Computed values

r2SCAN predicts that LaBiTe (Pnma, orthorhombic) has a unit cell volume of 399.9 Å³, a number of formula units Z of 4 and a volume per atom of 33.33 Å³. r2SCAN gives Y2NiGa (P4/mmm, tetragonal) a unit cell volume of 83.94 Å³, a number of formula units Z of 1 and a volume per atom of 20.98 Å³. r2SCAN+U gives HgNiPt3O8 (R-3m) a cell volume V (hexagonal axes) of 514.0 Å³ and a number of atoms in the cell of 39. PBE predicts that Sn4GeC3 (P-43m, cubic) has a conventional cell volume (8 atoms) of 155.3 Å³ and a volume per atom of 19.41 Å³. PET-OMat-S (machine-learned potential) predicts that CuCoPtNi (Pmmm, orthorhombic) has a volume of the conventional unit cell (4 atoms) of 49.69 Å³ and a volume per atom of 12.42 Å³. PBEsol gives V3P2S (P6_3/mmc, hexagonal) a cell volume (Z = 2) of 153.6 Å³ and a volume per atom of 12.80 Å³. SevenNet-l3i5 (machine-learned potential) gives Zr4NiPd (P4/mmm) a unit cell volume of 116.7 Å³ and a number of formula units Z of 1. r2SCAN gives Ti2In2N (P-3m1, trigonal) a cell volume (Z = 1) of 81.85 Å³ and a volume per atom of 16.37 Å³. r2SCAN+rVV10 predicts that bismuth oxyselenide (Bi2O2Se) (C2/c, monoclinic) has a unit cell volume (Z = 4) of 393.6 Å³ and a volume per atom of 19.68 Å³. r2SCAN+rVV10 gives K3InH2F4 (C2/m, monoclinic) a unit cell volume of 344.1 Å³ and a number of atoms in the cell of 20. PBE predicts that SrCo2As2 (I4/mmm) has a conventional cell volume of 183.9 Å³ and a number of formula units Z of 2. PBEsol predicts that In2NP (P3m1, trigonal) has a volume of the conventional unit cell (Z = 2) of 160.5 Å³. rigid-ion Morse (force field) gives cubic SrSnO3 (Pm-3m) a unit cell volume of 67.32 Å³, a number of atoms in the cell of 5 and a volume per atom of 13.46 Å³. r2SCAN predicts that MgPbP2 (I-42d, tetragonal) has a cell volume of 422.6 Å³ and a number of formula units Z of 4. PBE predicts that K3Au3Sb2 (R-3m, rhombohedral) has a unit-cell volume (hexagonal axes, 24 atoms) of 762.7 Å³ and a volume per atom of 31.78 Å³. r2SCAN gives TaMnSi2 (Pnma, orthorhombic) a volume of the conventional unit cell (48 atoms) of 633.6 Å³. r2SCAN predicts that In2(CN2)3 (P6_322, hexagonal) has a unit-cell volume of 308.9 Å³ and a number of formula units Z of 2. r2SCAN gives Ba2Mg2As2O (I4/mmm) a unit-cell volume (Z = 2) of 331.0 Å³. PET-MAD-S 1.6 (machine-learned potential) predicts that HfZrNbN3 (I4mm) has a volume of the conventional unit cell of 139.1 Å³ and a number of formula units Z of 2. PET-OMat-S (machine-learned potential) gives MgScIrNi (F-43m, cubic) a volume of the conventional unit cell (Z = 4) of 248.5 Å³. PBE predicts that ZrSnSe4 (Imma, orthorhombic) has a volume of the unit cell of 665.7 Å³ and a number of formula units Z of 4. r2SCAN gives In5As2Sb3 (R3m, rhombohedral) a volume of the unit cell (hexagonal axes) of 975.1 Å³ and a number of formula units Z of 3. BEEF-vdW gives YPt2Ag (I4/mmm, tetragonal) a volume of the conventional unit cell (8 atoms) of 151.2 Å³. r2SCAN gives Co3NiPt4 (P1, triclinic) a unit cell volume of 106.2 Å³ and a number of atoms in the cell of 8. optB88-vdW predicts that Na2H2SSe (Pm) has a unit cell volume (6 atoms) of 109.6 Å³ and a volume per atom of 18.27 Å³. PBE0 gives HoIr2 (Fd-3m, cubic) a conventional cell volume (Z = 8) of 420.5 Å³. r2SCAN gives NaLiFe2P2 (P4mm, tetragonal) a cell volume V of 95.28 Å³ and a number of formula units Z of 1. r2SCAN+rVV10 predicts that Ca5Au3 (I4/mcm, tetragonal) has a cell volume of 872.6 Å³ and a number of formula units Z of 4. r2SCAN predicts that Ba2AlUO6 (Fm-3m, cubic) has a unit-cell volume of 557.6 Å³ and a number of formula units Z of 4. r2SCAN predicts that Sr2PdTiO6 (I4/m, tetragonal) has a unit cell volume (Z = 2) of 239.4 Å³ and a volume per atom of 11.97 Å³. HSE06 predicts that Ba2AgAsO6 (I4/m, tetragonal) has a volume of the unit cell (Z = 2) of 271.0 Å³ and a volume per atom of 13.55 Å³. r2SCAN predicts that Cd6GeO8 (Fm-3m, cubic) has a conventional cell volume of 794.4 Å³ and a number of formula units Z of 4.